Computed values

formula, symmetry, theory, result
rhombohedral Li₃GeS₃, R-3, r²SCAN+rVV10, "unit cell volume (hexagonal axes, 42 atoms) 762.7 Å³"
orthorhombic Ru₃NiP₂, Pmc2₁, r²SCAN, unit cell volume 151.2 Å³; number of formula units Z 2
orthorhombic V₃Ni₂Pt₃Co, Imm2, r²SCAN, cell volume V (Z = 2) 243.2 Å³
monoclinic BiAgSSe, P2₁/m, GGA-PBEsol, volume of the unit cell (Z = 2) 179.8 Å³; volume per atom 22.48 Å³